| Formula | Symmetry | Theory | Surface semi-local DFT electron affinity (EA) [eV] | Semilocal ionisation potential IP = E_vac − EV [eV] |
|---|---|---|---|---|
| orthorhombic Cu2CdSiSe4 (0 1 0) surface | Pmn21, #31 | r2SCAN+rVV10 | 4.18 | 5.00 |